formula & space group & functional & remark & result \\
\hline
ordered AlSb$_{0.75}$As$_{0.25}$ & P-43m, no. 215 & PBE+D3(BJ) & - & volume of the conventional unit cell 222.3 Å³; number of atoms in the cell 8 \\
La$_4$O$_4$S$_3$ & Amm2, no. 38 & hybrid DFT (HSE06) & - & conventional cell volume 438.9 Å³; number of atoms in the cell 22 \\
La$_2$Ge$_2$S$_3$OCl$_2$ & Pm, no. 6 & MACE-MPA-0 (machine-learned potential) & - & volume of the unit cell 305.3 Å³; number of atoms in the cell 10; volume per atom 30.53 Å³ \\
ScNbZr2F6 & Amm2 & rVV10 & doubtful: the cell's symmetry or starting geometry may have kept it from a lower structure & cell volume (Z = 2) 315.8 Å³; volume per atom 15.79 Å³ \\
LaPtZn & P-6m2 & WC & - & unit cell volume 65.05 Å³; number of formula units Z 1 \\
ordered ZnSiP$_{1.5}$Sb$_{0.5}$ & C2, no. 5 & DFT (PBEsol) & - & cell volume V 328.3 Å³; number of atoms in the cell 16; volume per atom 20.52 Å³ \\
L12 Ni$_3$Fe & - & SCAN & - & volume of the unit cell 42.76 Å³; number of atoms in the cell 4 \\
BaFeCoP$_2$ & I-4m2, no. 119 & DFT (PBEsol) & - & conventional cell volume (10 atoms) 170.8 Å³ \\
HfIr$_3$ & Pm-3m, no. 221 & MACE-MPA-0 (machine-learned potential) & - & conventional cell volume 62.68 Å³; number of atoms in the cell 4 \\
W$_2$RhAg & I4/mmm, no. 139 & DFT (PBEsol) & - & unit cell volume 120.8 Å³; number of atoms in the cell 8 \\
NaLiCuF$_6$ & P-31c, no. 163 & DFT (PBEsol) & - & unit-cell volume (18 atoms) 217.4 Å³ \\
Ti$_5$In & P4/mmm, no. 123 & DFT (PBEsol) & - & unit-cell volume (6 atoms) 104.0 Å³ \\
ScZnCoGa & F-43m & DFT (PBEsol) & - & unit cell volume (Z = 4) 225.0 Å³ \\
ZrMo2N3 & Cmc21 & DFT (r2SCAN) & - & volume of the unit cell (24 atoms) 259.1 Å³ \\
Nb$_3$SeIBr$_3$Cl$_3$ & P3m1, no. 156 & r²SCAN+rVV10 & - & unit cell volume (Z = 1) 281.5 Å³ \\
SiC & Amm2, no. 38 & DFT (PBEsol) & - & cell volume V (16 atoms) 174.0 Å³ \\
α-PbO & P4/nmm & vdW-DF-cx & - & volume of the unit cell 81.63 Å³; number of atoms in the cell 4; volume per atom 20.41 Å³ \\
ZrTi$_2$Ni$_4$Si$_4$ & Immm, no. 71 & PET-OMat-S (machine-learned potential) & - & unit cell volume 294.5 Å³; number of formula units Z 2 \\
Ti4As5 & I4/m & DFT (LDA) & - & unit-cell volume 312.7 Å³; number of formula units Z 2 \\
MoB & Pnma, no. 62 & hybrid DFT (HSE06) & - & cell volume (Z = 4) 81.48 Å³ \\
gray As & R-3m, no. 166 & optB88-vdW & - & volume of the conventional unit cell (hexagonal axes) 138.1 Å³; number of atoms in the cell 6 \\
Fe$_5$Al$_4$Si & C2/m, no. 12 & DFT (r2SCAN) & - & unit cell volume (20 atoms) 236.4 Å³ \\
In$_2$GaAlS$_5$O & Cm, no. 8 & DFT (r2SCAN) & - & volume of the unit cell 385.7 Å³; number of atoms in the cell 20 \\
α-K$_2$AgF$_4$ & - & DFT (r2SCAN) & - & conventional cell volume (Z = 4) 501.8 Å³; volume per atom 17.92 Å³ \\
Hf$_3$ZrO$_8$ & P1, no. 1 & MACE-MPA-0 (machine-learned potential) & - & unit cell volume 136.8 Å³; number of formula units Z 1; volume per atom 11.40 Å³ \\
Sb2Te3 & Pnma & PBE+D3 & - & unit-cell volume (20 atoms) 686.5 Å³ \\
Pr$_6$Fe$_{13}$Sn & I4/mcm, no. 140 & DFT (r2SCAN) & - & unit cell volume (80 atoms) 1584 Å³ \\
Pd2Cd3 & P-3m1 & DFT (PBEsol) & - & cell volume V (5 atoms) 95.70 Å³ \\
V$_8$Ga & I4/mmm, no. 139 & DFT (r2SCAN) & - & volume of the conventional unit cell 243.9 Å³; number of formula units Z 2 \\
antifluorite Li$_2$Te & - & RPBE & - & unit cell volume (12 atoms) 287.5 Å³; volume per atom 23.96 Å³ \\
Cs2KSb & Fm-3m & r²SCAN+rVV10 & - & unit cell volume (16 atoms) 730.2 Å³ \\
Pb$_4$Sn$_4$Se$_2$Te$_3$S$_3$ & C2/m, no. 12 & CAM-B3LYP & - & unit cell volume 982.6 Å³; number of formula units Z 2 \\